DFT results

| Compound | Symmetry | Method | Result |
|---|---|---|---|
| Ba2CeO4 | Pbam | r2SCAN | conventional cell volume (14 atoms) 259.7 Å³ |
| C11b WSi2 | - | r2SCANh | conventional cell volume (6 atoms) 79.92 Å³ |
| Ta2Nb2AsBi3 | Pmm2 | PET-OMat-S (machine-learned potential) | conventional cell volume 176.3 Å³; number of atoms in the cell 8 |
| K4BiSbO5 | Amm2 | MACE-MPA-0 (machine-learned potential) | conventional cell volume (22 atoms) 509.4 Å³ |
| HfGeO4 | Cm | optPBE-vdW | conventional cell volume (Z = 4) 316.1 Å³ |
| BiSb3 | R3m | r2SCAN | conventional cell volume (hexagonal axes, Z = 3) 395.4 Å³ |
| HfTiSi3Se | Cmcm | r2SCAN | conventional cell volume (24 atoms) 401.0 Å³ |
| Ni3Be2Si | P-3m1 | r2SCAN+rVV10 | conventional cell volume 56.46 Å³; number of formula units Z 1; volume per atom 9.410 Å³ |
| CuAu-ordered GaAlAs2 | P-4m2 | MACE-MPA-0 (machine-learned potential) | conventional cell volume 94.22 Å³; number of formula units Z 1 |
| MnZn2P2 | P-3m1 | r2SCAN+rVV10 | conventional cell volume (Z = 1) 83.20 Å³; volume per atom 16.64 Å³ |
| ordered Zr0.5Ti0.5S2Br2 | C2 | rev-vdW-DF2 | conventional cell volume (20 atoms) 505.4 Å³; volume per atom 25.27 Å³ |
| Mg3CoAu2 | P4/mmm | LDA | conventional cell volume 92.42 Å³; number of formula units Z 1 |
| Mg2Y6Ga3Si | I4mm | MS-B86bl | conventional cell volume 580.5 Å³; number of formula units Z 2 |
| MoCu | P6_3/mmc | PBEsol | conventional cell volume 59.31 Å³; number of formula units Z 2 |
| LaY2P3 | P-3m1 | r2SCAN+rVV10 | conventional cell volume (78 atoms) 1898 Å³ |
| 9R-ZnS | R3m | PBEsol | conventional cell volume (hexagonal axes, Z = 9) 345.9 Å³; volume per atom 19.22 Å³ |
| TiTc2Si | Fm-3m | r2SCAN | conventional cell volume 219.5 Å³; number of formula units Z 4 |
| Nd3GaO6 | Cmc21 | HSE06 | conventional cell volume 595.6 Å³; number of formula units Z 4 |
| RbLuS2 | P-3m1 | r2SCAN+rVV10 | conventional cell volume (4 atoms) 103.9 Å³; volume per atom 25.97 Å³ |
| ordered In0.5Ga0.5Se0.5Te0.5 | Fmmm | LDA | conventional cell volume (32 atoms) 835.0 Å³ |
| In3Ga2NAs4 | Cm | SCAN+rVV10 | conventional cell volume (Z = 2) 456.9 Å³ |
| HgZnSeTe | R3m | r2SCAN | conventional cell volume (hexagonal axes) 347.6 Å³; number of formula units Z 3; volume per atom 28.96 Å³ |
| In4Al2P3As3 | Cm | PET-OMat-S (machine-learned potential) | conventional cell volume (24 atoms) 620.1 Å³; volume per atom 25.84 Å³ |
| MgHf2CoNi2Sb3 | Cm | r2SCAN | conventional cell volume (18 atoms) 331.7 Å³ |
| RuIr5 | C2/m | PET-OMat-S (machine-learned potential) | conventional cell volume 172.5 Å³; number of formula units Z 2; volume per atom 14.37 Å³ |
| BaSr6Mg | Amm2 | r2SCAN | conventional cell volume (16 atoms) 840.6 Å³ |
| C12H12F5NO4Ti | P-1 | r2SCAN+rVV10 | conventional cell volume 640.5 Å³; number of formula units Z 2; volume per atom 9.150 Å³ |
| Ba2TiSnO6 | Fm-3m | PBE+U | conventional cell volume 561.2 Å³; number of atoms in the cell 40; volume per atom 14.03 Å³ |
| Ti2CrPd | P4/mmm | r2SCAN | conventional cell volume (Z = 1) 58.80 Å³ |
| Hf2CB | P4/nmm | PBEsol | conventional cell volume (Z = 2) 103.2 Å³ |
| B3N2P | Imm2 | PET-OMAD-S (machine-learned potential) | conventional cell volume 91.48 Å³; number of formula units Z 2 |
| B2 NaCl | Pm-3m | PBE | conventional cell volume 42.86 Å³; number of atoms in the cell 2 |